Calculated properties

cubic BeTe (110) on a tetragonal Ag2ZnSnS4 (001) substrate by r2SCAN+rVV10 => work of interfacial separation 0.33 J/m^2, minimum distance across the interface d_min 2.81 Å, interface dipole barrier -0.82 eV
Fm-3m LiI(100) on F-43m ZrCoBi(100), fit 3 by r2SCAN+rVV10 => work of interfacial separation 1.11 J/m^2, minimum distance across the interface d_min 2.72 Å, interface dipole barrier -0.926 eV
C2/c Y2GeO5(20-1) on Cmce P(010) by r2SCAN+rVV10 => work of interfacial separation 0.29 J/m^2, minimum distance across the interface d_min 1.71 Å, interface dipole barrier -1.38 eV
cubic Ir (100) on a tetragonal InGaP2 (112) [zincblende (110)] substrate by r2SCAN+rVV10 (remark: this method failed a lab check: work of separation) => work of interfacial separation 3.96 J/m^2
film of Ta (110) on tetragonal zirconia-type ZrO2 (101) by r2SCAN+rVV10 (remark: this method failed a lab check: a work of adhesion's change between two substrates) => work of separation (WoS) 2.40 J/m^2, work of adhesion (limited to the metal's work of cohesion) 2.40 J/m^2, contact angle 99.2 degrees
tetragonal PdHg (110) on a TaN (10-11) (P-6m2) substrate by r2SCAN+rVV10 => work of interfacial separation 3.38 J/m^2, minimum distance across the interface d_min 2.59 Å, V_CPD 0.17 eV
Pnma NiGe(001) on Fm-3m Au(110), fit 4 by r2SCAN+rVV10 => work of interfacial separation 2.11 J/m^2, minimum distance across the interface d_min 2.43 Å, V_CPD -0.466 eV
Fm-3m Al(110) on I-42m Cu2ZnSiTe4(110), fit 3 by r2SCAN+rVV10 (remark: this method failed a lab check: work of separation) => work of interfacial separation 0.875 J/m^2
rhombohedral Bi2Se3 (0001) on an orthorhombic Bi2S3 (100) substrate by r2SCAN+rVV10 => work of interfacial separation 0.250 J/m^2, minimum distance across the interface d_min 3.23 Å, interface dipole barrier -0.00818 eV
P213 PtAl(100) on Pm-3m MgAg(100) by r2SCAN+rVV10 => work of interfacial separation 2.20 J/m^2, minimum distance across the interface d_min 2.52 Å, V_CPD 0.35 eV
tetragonal Ba2TiSi2O8 (100) on a TiO2 (112) (I4_1/amd) substrate by r2SCAN+rVV10 => work of interfacial separation 0.742 J/m^2, minimum distance across the interface d_min 1.94 Å, interface dipole barrier -2.45 eV
tetragonal AgIn5Se8 (001) on a tetragonal Ba3In2O6 (001) substrate by r2SCAN+rVV10 => work of interfacial separation 0.481 J/m^2, minimum distance across the interface d_min 2.17 Å, interface dipole barrier 0.775 eV
Fm-3m TaN(100) on P-3m1 Ni2In3(01-11) by r2SCAN+rVV10 => work of interfacial separation 1.66 J/m^2, minimum distance across the interface d_min 1.98 Å, V_CPD -1.17 eV
rhombohedral GaBO3 (10-11) on a rhombohedral Al2O3 (01-12) substrate by r2SCAN+rVV10 => work of interfacial separation 1.43 J/m^2, minimum distance across the interface d_min 1.85 Å, interface dipole barrier 0.629 eV
P42/m PdS(100) on Cmc21 Ag2GeS3(110) by r2SCAN+rVV10 => work of interfacial separation 0.85 J/m^2, minimum distance across the interface d_min 2.11 Å, interface dipole barrier 0.10 eV
hexagonal CaAgP (10-10) on a cubic PbSe (100) substrate by r2SCAN+rVV10 => work of interfacial separation 1.05 J/m^2, minimum distance across the interface d_min 2.72 Å
orthorhombic CaPtO3 (010) on an orthorhombic GeSe (100) substrate by r2SCAN+rVV10 => work of interfacial separation 1.19 J/m^2, minimum distance across the interface d_min 1.87 Å, interface dipole barrier -3.21 eV
cubic K (110) on a cubic Mg2Si (111) substrate by r2SCAN+rVV10 (remark: this method failed a lab check: work of separation) => work of interfacial separation 0.342 J/m^2
orthorhombic KAs (001) on a monoclinic TaON (11-1) substrate by r2SCAN+rVV10 => work of interfacial separation 0.500 J/m^2, minimum distance across the interface d_min 2.67 Å, interface dipole barrier -2.23 eV
hexagonal Os (0001) on an orthorhombic RuAl2 (001) substrate by r2SCAN+rVV10 (remark: this method failed a lab check: work of separation) => work of interfacial separation 5.31 J/m^2
cubic YAg (111) on a trigonal CaMg2Sb2 (10-11) substrate by r2SCAN+rVV10 (remark: this method failed a lab check: work of separation) => work of interfacial separation 1.27 J/m^2
hexagonal Nb3Te4 (10-10) on a cubic CdF2 (110) substrate by r2SCAN+rVV10 (remark: this method failed a lab check: work of separation) => work of interfacial separation 1.20 J/m^2
rhombohedral BaTiF6 (10-10) on a tetragonal HfO2 (001) substrate by r2SCAN+rVV10 => work of interfacial separation 1.18 J/m^2, minimum distance across the interface d_min 1.91 Å, interface dipole barrier -0.674 eV
Ag(001) on Si2N2O(010) (sinoite structure) by r2SCAN+rVV10 (remark: this method failed its lab check) => work of separation (WoS) 1.19 J/m^2, work of adhesion (limited to the metal's work of cohesion) 1.19 J/m^2, contact angle 95 degrees